First-principles data

formula & space group & system & functional & remark & result \\
\hline
BaMg3Pb2 & C2/m & - & HSE06 & - & theoretical bandgap energy 0.00 eV \\
Mg2Rh5SnSi2 & P4/mbm & - & r2SCAN & - & bandgap calculated with spin–orbit coupling (SOC) 0.00 eV \\
RhInSr3O6 & R-3c, rhombohedral & at 600 K & r2SCAN & - & median mean free path of heat-carrying phonons 13 nm; median speed of heat-carrying phonons 3.0 km s⁻¹; median relaxation time of heat-carrying phonons 3.4 ps \\
Sr2PdO3 (001) on top of BaMg2Sb2 (0001) & - & - & r²SCAN+rVV10 & - & work of separation W_sep 1.27 J m-2; shortest film–substrate distance 1.98 Å; interfacial dipole energy -1.49 eV \\
MoTe4Br & P-1, triclinic & conduction electrons & r²SCAN with spin–orbit coupling & The undoped crystal's own electrons and holes change the coefficient by 10 μV/K or more up to 10¹⁸ per cm³ at 900 K, and the second set's often at heavier doping and lower temperature too. Those values hang on the gap, and on giving electrons and holes the same relaxation time. r2SCAN usually makes a gap too narrow. HSE06 gives these bands a gap of 1.29 eV & max. power factor/τ (T = 300 K) 15 ×10¹⁰ W/(m K² s); max. power factor/τ (T = 600 K) 33 ×10¹⁰ W/(m K² s); max. power factor/τ (T = 900 K) 40 ×10¹⁰ W/(m K² s) \\
amorphous antimony-sulfur (33 at.% Sb and 67 at.% S) & - & - & r²SCAN+rVV10 & a learned potential made the glass; its conductivities tend to be high & 300 K min. thermal conductivity (Cahill-Pohl) 0.33 W/m-K; high-temperature amorphous limit of thermal conductivity (Cahill–Pohl) 0.34 W/m-K; longitudinal wave velocity 2.62 km s⁻¹; transverse elastic wave velocity 1.43 km s⁻¹ \\
ordered In0.75Al0.25As & P-43m, cubic & hole transport & HSE06 with spin–orbit coupling & - & maximum S²σ/τ at 300 K for abs(S) ≥ 100 μV/K 7.3 ×10¹⁰ W/(m K² s); maximum S²σ/τ at 600 K for abs(S) ≥ 100 μV/K 29 ×10¹⁰ W/(m K² s) \\
PdNiCaO4 & Imma, orthorhombic & - & r²SCAN+U shifted to the HSE06 gap & - & static refractive index n(0) 2.33; electronic dielectric constant 5.41; RI at 589 nm 2.50; birefringence Δn at long wavelengths 0.202; birefringence Δn at 589 nm 0.244; absorption threshold for vertical transitions at α = 1 μm⁻¹ 2.43 eV \\
ordered AlAs0.4Sb0.6 & R-3m, rhombohedral & - & optB86b-vdW & - & volume per atom 21.6 Å³ per atom \\
Ag2BiCu4O8 & I4/mmm & (101) surface, slab: large & r2SCAN & - & E_ad of O using r²SCAN 3.12 eV; DFT-r2SCAN OOH adsorption energy 3.89 eV; r2SCAN adsorption energy of O relative to that of OOH -0.77 eV \\
Ni3Zr8Ge & P422, tetragonal & - & PBEsol & - & K_0 127 GPa \\
Pd3Au & I4/mmm & - & r2SCAN & - & unscreened Drude plasma frequency ħω_p 4.96 eV; minimum unscreened plasma energy over polarizations 4.55 eV; lowest bulk plasmon energy 22.93 eV; LSPR quality factor −ε′/ε″ (λ = 633 nm) 0.73; total solar absorptance of an opaque surface 29 %; visible light transmittance of a 10 nm film 25 % \\